First-principles data

compound & symmetry & theory & result \\
\hline
Mg$_2$CoZn$_2$Cu & C2/m, No. 12 & PBEsol+DMFT & electronic specific-heat coefficient γ 7.656 mJ/(mol K²) \\
HfZrTiAg & P4mm & r²SCAN & distance to the convex hull 40 meV/atom; cohesive energy of the solid 4.94 eV/atom; N(E$_F$) 0.72 per eV per atom; bare Sommerfeld coefficient 6.80 mJ/(mol K²); density 8.92 g/cc; formation energy with SOC -0.038 eV/atom \\
Cu6Ge5 & C2/c & r²SCAN & distance to the convex hull 107 meV/atom; cohesive energy of the solid 3.78 eV/atom; N(E$_F$) 0.33 per eV per atom; bare Sommerfeld coefficient 8.7 mJ/(mol K²); density 7.61 g/cc \\
CaHf$_2$ZrN$_4$ & Imma, No. 74 & r²SCAN & distance to the convex hull 30 meV/atom; cohesive energy of the solid 6.82 eV/atom; N(E$_F$) 0.20 per eV per atom; bare Sommerfeld coefficient 3.84 mJ/(mol K²); density 9.23 g/cc; formation energy with SOC -1.862 eV/atom \\